We ran r²SCAN+rVV10 on K3Y2US6 (C2/m) and found that its K 3p orbital occupancy per atom is 6.0, its normalized first moment of the occupied K 3p projected density of states about the VBM is -15.13 eV, its Y 4d orbital occupancy per atom is 1.7, its U 6d orbital occupancy per atom is 2.0, its U 5f orbital occupancy per atom is 3.2 and its normalized first moment of the occupied U 5f projected density of states about the VBM is -0.24 eV.
We ran r²SCAN on V4C2As (Pnma) and found that its As 4p orbital occupancy per atom is 3.7 and its occupied As 4p band centre relative to E<sub>F</sub> is -4.76 eV.
We ran r²SCAN+U+rVV10 on FeRb<sub>2</sub>Cl<sub>4</sub> (#139) and found that its Rb 4p orbital occupancy per atom is 6.0, its normalized first moment of the occupied Rb 4p projected density of states about the VBM is -9.64 eV, its Fe 3d orbital occupancy per atom is 6.2, its normalized first moment of the occupied Fe 3d projected density of states about the VBM is -3.52 eV, its Cl 3p orbital occupancy per atom is 5.7 and its normalized first moment of the occupied Cl 3p projected density of states about the VBM is -2.29 eV.
When Aurivillius-phase Ta<sub>2</sub>Bi<sub>2</sub>SrO<sub>9</sub> (#36) is calculated with r²SCAN, the O 2p orbital occupancy per atom is 5.0 and the normalized first moment of the occupied O 2p projected density of states about the VBM is -2.26 eV.
We ran r²SCAN on PdIrLa<sub>2</sub>P<sub>2</sub>O<sub>2</sub> (#115) and found that its La 5d orbital occupancy per atom is 1.4, its occupied La 5d band centre relative to E<sub>F</sub> is -4.38 eV, its La 4f orbital occupancy per atom is 0.2, its occupied La 4f band centre relative to E<sub>F</sub> is -3.54 eV, its Ir 5d orbital occupancy per atom is 8.0 and its occupied Ir 5d band centre relative to E<sub>F</sub> is -3.74 eV.
We ran r²SCAN+rVV10 on Gd5Bi3 (P63/mcm) and found that its Bi 6p orbital occupancy per atom is 3.6 and its occupied Bi 6p band centre relative to E<sub>F</sub> is -3.05 eV.
We ran r²SCAN+rVV10 on Bi<sub>2</sub>ZnLa<sub>6</sub> (#189) and found that its Bi 6s orbital occupancy per atom is 1.6, its occupied Bi 6s band centre relative to E<sub>F</sub> is -10.92 eV, its Bi 6p orbital occupancy per atom is 3.6 and its occupied Bi 6p band centre relative to E<sub>F</sub> is -2.57 eV.
When SnAl<sub>3</sub>Pt<sub>4</sub>Y<sub>2</sub> (#115) is calculated with r²SCAN, the Y 4d orbital occupancy per atom is 1.9, the occupied Y 4d band centre relative to E<sub>F</sub> is -2.66 eV, the Pt 5d orbital occupancy per atom is 9.0, the occupied Pt 5d band centre relative to E<sub>F</sub> is -4.01 eV, the Al 3p orbital occupancy per atom is 2.3 and the occupied Al 3p band centre relative to E<sub>F</sub> is -3.59 eV.
We ran r²SCAN on VCo<sub>2</sub>Ge (#194) and found that its Co 3d orbital occupancy per atom is 7.9, its occupied Co 3d band centre relative to E<sub>F</sub> is -2.35 eV, its V 3d orbital occupancy per atom is 3.9, its occupied V 3d band centre relative to E<sub>F</sub> is -2.11 eV, its Ge 4s orbital occupancy per atom is 1.4 and its occupied Ge 4s band centre relative to E<sub>F</sub> is -9.97 eV.
When Bi<sub>3</sub>Au<sub>2</sub> (#11) is calculated with r²SCAN+rVV10, the Au 5d orbital occupancy per atom is 9.6, the occupied Au 5d band centre relative to E<sub>F</sub> is -5.01 eV, the Bi 6s orbital occupancy per atom is 1.9, the occupied Bi 6s band centre relative to E<sub>F</sub> is -11.04 eV, the Bi 6p orbital occupancy per atom is 3.2 and the occupied Bi 6p band centre relative to E<sub>F</sub> is -3.03 eV.
We ran r²SCAN+rVV10 on ScRbFr<sub>2</sub>At<sub>6</sub> (#225) and found that its Rb 4p orbital occupancy per atom is 6.0, its normalized first moment of the occupied Rb 4p projected density of states about the VBM is -10.39 eV, its Sc 3d orbital occupancy per atom is 1.6, its normalized first moment of the occupied Sc 3d projected density of states about the VBM is -1.72 eV, its At 6p orbital occupancy per atom is 5.5 and its normalized first moment of the occupied At 6p projected density of states about the VBM is -1.22 eV.
We ran r²SCAN on GaNi<sub>4</sub>Ta (#12) and found that its Ga 4p orbital occupancy per atom is 2.7 and its occupied Ga 4p band centre relative to E<sub>F</sub> is -4.10 eV.